{"formula": "Lu2ZrO5", "sg": "Cmcm, no. 63", "xc": "r2SCAN", "volume of the conventional unit cell (Z = 4) [Å³]": 478.4}
{"formula": "Li2SiO3", "sg": "Cmc21", "xc": "r2SCAN", "volume of the conventional unit cell [Å³]": 234.0, "number of atoms in the cell": 24}
{"formula": "Mn2CuAl", "sg": "P4/mmm, no. 123", "xc": "r2SCAN", "volume of the conventional unit cell (4 atoms) [Å³]": 54.80}
{"formula": "Nb2CSeTe", "sg": "Cm", "xc": "rVV10", "volume of the conventional unit cell [Å³]": 190.5, "number of atoms in the cell": 10}
{"formula": "Ta6NbC7", "sg": "Immm, no. 71", "xc": "r2SCAN+rVV10", "volume of the conventional unit cell [Å³]": 309.9, "number of formula units Z": 2, "volume per atom [Å³]": 11.07}
{"formula": "LiPN2", "sg": "P43212, no. 96", "xc": "r2SCAN", "volume of the conventional unit cell [Å³]": 150.2, "number of formula units Z": 4, "volume per atom [Å³]": 9.390}
{"formula": "Cs3(O2)2", "sg": "P-1, no. 2", "xc": "r2SCAN+rVV10", "volume of the conventional unit cell (Z = 2) [Å³]": 334.2}
{"formula": "GeSi5", "sg": "I-4m2", "xc": "LDA", "volume of the conventional unit cell [Å³]": 238.7, "number of formula units Z": 2, "volume per atom [Å³]": 19.90}
{"formula": "Sr5Bi2O2", "sg": "P4/mmm, no. 123", "xc": "r2SCAN+rVV10", "volume of the conventional unit cell (Z = 1) [Å³]": 256.7, "volume per atom [Å³]": 28.52}
{"formula": "Lu2Sc6CrN9", "sg": "R-3, no. 148", "xc": "HSE06", "volume of the conventional unit cell (hexagonal axes, Z = 3) [Å³]": 622.1}
{"formula": "Li6SiCrO8", "sg": "Pm, no. 6", "xc": "PET-OMAD-S (machine-learned potential)", "volume of the conventional unit cell (16 atoms) [Å³]": 163.6}
{"formula": "HfOHI", "sg": "R-3m", "xc": "LDA", "volume of the conventional unit cell (hexagonal axes) [Å³]": 357.1, "number of atoms in the cell": 24}